DFT results

Ca6HfS8 in Fm-3m, no. 225, electrons in the conduction band by HSE06 with spin–orbit coupling => (PF/τ)_max (300 K, abs(S) ≥ 100 μV/K) 9.8 ×10¹⁰ W/(m K² s)
K2AlF6 in P-3m1, no. 164 by r²SCAN => cell parameter a 5.585 Å, cell parameter along the c axis 4.534 Å, mass density 2.972 g/cc, mean nearest-neighbour distance 2.015 Å, smallest first-neighbour distance of fluorine 1.799 Å, longest F–neighbour distance in the first coordination sphere 1.799 Å
La3BiO7(011) surface in Cmcm, no. 63, terminated by O over 2 O by r²SCAN => filled surface-state position with respect to the VB maximum 0.17 eV, direction-averaged surface stress (tensile positive) 1.4 N/m
L12 Cu3Au in Pm-3m, (100) surface, ending in CuAu over 2 Cu by r²SCAN => E_vac − EF 4.83 eV
ZrFe2P2 in I4/mmm, no. 139 by r²SCAN => free-carrier plasma energy without interband screening 3.65 eV, lowest unscreened intraband plasma energy over electric-field directions 3.47 eV, ħω of the lowest plasmon 22.15 eV, solar-weighted absorptance of an optically thick sample 47 %, visible transmittance T_vis at a film thickness of 10 nm 30 %, spectral extent of optical hyperbolicity 0.00 eV
Fe2(HPO3)F2 in Pnma, no. 62 by HSE => electronic dielectric constant 2.77, optical refractive index 1.66, birefringence 0.066, R (below Eg) 0.062, electronic contribution to the polarizability 9.00 Å³ per formula unit
Er2Au2Sn in P42/mnm by r²SCAN (remark: 4f levels left out) => calculated bandgap 0.00 eV
Mg5NiO6(111) surface in C2/m, no. 12, terminated by Mg2O2 over MgNiO2, from the bulk band edges by HSE => E_vac − E_CBM 0.18 eV